Computed values

## film of hexagonal NbN(101̄2) on CuGaO₂(011̄2)
r²SCAN+rVV10 results
remark: this method failed a lab check: work of separation
separation work: 3.27 J/m2

## BaMg₃Pd₂ (space group No. 63)
DFT-r2SCAN results
imaginary part of the interband dielectric function at 0.5 eV: 116
imaginary part of the interband dielectric function at 0.75 eV: 59
imaginary part of the interband dielectric function at 1 eV: 33
imaginary part of the interband dielectric function at 1.25 eV: 25
imaginary part of the interband dielectric function at 1.5 eV: 19
imaginary part of the interband dielectric function at 2 eV: 8.5